Calculated properties

## Ti2Rh5Pt (space group Pbam)
r²SCAN results
lightness in the CIE L*a*b* color space: 84
a* value: 4
CIELAB b*: -5
chroma C*: 6

## Y-Mg-Ga compound YMg2Ga9 (space group P4/mmm, no. 123)
r²SCAN results
lightness in the CIE L*a*b* color space: 93
a* value: 0.00
CIELAB b*: 1
chroma C*: 1